DFT results

Compound	Symmetry	Functional	Remark	Result
RaZrV2O8	P-3m1	r2SCAN	-	distance to the next valence band 0.11 eV
MoZrGe	No. 189	r2SCAN	-	formation energy -0.55 eV per atom
Y5Ge6	No. 65	r2SCAN	-	density 5.95 g/cm³
Ag2CdSe4	I41/a	r2SCAN	-	lowest optical phonon at the zone centre (negative if imaginary) 26.90 cm⁻¹
CaEuRh2Sn4	Amm2	r2SCAN	-	electrons per atom (filled shells, Eu 5d) 1.9; band centre from the Fermi level (filled shells, Eu 5d) -3.18 eV; electrons per atom (filled shells, Eu 4f) 6.8; band centre from the Fermi level (filled shells, Eu 4f) -0.32 eV; electrons per atom (filled shells, Rh 4d) 8.5; band centre from the Fermi level (filled shells, Rh 4d) -2.46 eV
RhSrSi2	No. 63	r2SCAN	-	interband ε2 (3 eV) 7.9; interband ε2 (5 eV) 6.3
Al19Co6U2	No. 12	r2SCAN	-	electrons per atom (filled shells, Al 3p) 2.1; band centre from the Fermi level (filled shells, Al 3p) -3.90 eV
Rb6BrCl2F3	No. 12	r²SCAN+rVV10	-	energy above hull 44 meV/atom; cohesive energy 3.48 eV/atom; density 3.52 g/cm³
amorphous La0.6P0.4O1.9 on GaN	-	r²SCAN with hybrid band edges	a learned potential made the glass	hole barrier 0.578 eV
CsSmC2O6	No. 15	r2SCAN	-	nearest neighbours (C–O) 1.27 Å; nearest neighbours (Sm–O) 2.37 Å; nearest neighbours (Cs–O) 2.99 Å
AgLa2	No. 123	r2SCAN	metallic, and in good metals electrons carry most of the heat	bulk over shear modulus 2.10; longitudinal sound speed 2.90 km/s; transverse sound speed 1.56 km/s; mean sound speed 1.75 km/s; Debye temperature 166 K; minimum lattice thermal conductivity 0.34 W/(m K)
SnGeSi14C4	No. 6	GFN1-xTB (tight binding)	doubtful: this method may have relaxed the cell to another structure than the given one	density of states within about 0.4 eV of the Fermi level 0.160 states/eV per atom; energy of mixing from GeSi7C2 and SnSi7C2 in the R3m structure -19.69 meV/atom